First-principles data

DFT (r2SCAN) gives NaPb3PmO5 (P21/m) a cell volume V (20 atoms) of 426.6 Å³.

hybrid DFT (HSE06) gives SnSe (Pnnm) a cell volume of 225.7 Å³ and a number of atoms in the cell of 8.

DFT (r2SCAN) gives InAl4N4Sb (R3m) a conventional cell volume (hexagonal axes, 30 atoms) of 437.3 Å³.

DFT (r2SCAN) gives cubic MgPdScSn (F-43m) a conventional cell volume of 309.4 Å³, a number of atoms in the cell of 16 and a volume per atom of 19.34 Å³.

DFT-PBE gives orthorhombic As3GaIn2 (Imm2) a unit cell volume (Z = 2) of 334.4 Å³ and a volume per atom of 27.86 Å³.

r2SCAN+rVV10 gives hexagonal O4Se2W3 (P6_3/m) a unit cell volume of 277.0 Å³ and a number of formula units Z of 2.

MACE-MPA-0 (machine-learned potential) gives rhombohedral As3Ga8PSb4 (R-3m) a conventional cell volume (hexagonal axes) of 1016 Å³ and a number of formula units Z of 3.

DFT (r2SCAN) predicts that tetragonal Al2Pd5Pr (I4/mmm) has a unit-cell volume of 261.8 Å³ and a number of formula units Z of 2.

optPBE-vdW gives monoclinic Au2Ba3P4 (C2/m) a volume of the conventional unit cell of 463.5 Å³ and a number of atoms in the cell of 18.

DFT (LDA) gives hexagonal AgCuGa3La (P-6m2) a unit cell volume (6 atoms) of 106.4 Å³ and a volume per atom of 17.73 Å³.

hybrid DFT (HSE06) gives triclinic Al3BaN20OSi9Sm5 (P1) a volume of the conventional unit cell of 479.7 Å³ and a number of formula units Z of 1.

rev-vdW-DF2 gives NbMoTe2Se2 (P-6m2) a unit cell volume of 138.8 Å³ and a number of atoms in the cell of 6.